DFT results

crystal	symmetry	case	method	result
monoclinic CsC4O3SF9	P21, monoclinic	-	r2SCAN meta-GGA	refractive indices for light polarised (along b) 1.428; refractive indices for light polarised (at θ = 85° from z and φ = 180° from x) 1.430; refractive indices for light polarised (at θ = 5° from z and φ = 0° from x) 1.441
Mg2PN3	Cmc21	C on N's site, site 4a at 0 0.39 0.12	HSE06 hybrid DFT	transition level above valence band (0/-1) 1.52 eV; transition level below conduction band (0/-1) 3.54 eV